Computed values

Pd$_{20}$Te$_{7}$(10-11) on top of CaNb$_{2}$O$_{4}$(010) was studied in r²SCAN+rVV10, where its shortest distance across equals 2.80 Å and its interface dipole equals 2.25 eV.
Within DFT-r2SCAN, Ca4MgAg in F-43m is found to have a states at the Fermi level of 0.93 per eV per atom.